1. Ti₅Te₄ (100) grown on RuTe₂ (110): r2SCAN+rVV10 (remark: this method failed a lab check: work of separation) work of separation 1.08 J/m²